Computed values

formula; symmetry; theory; E_form [eV per atom]
B₂CoNb; Pnma, orthorhombic; DFT (r2SCAN); -0.60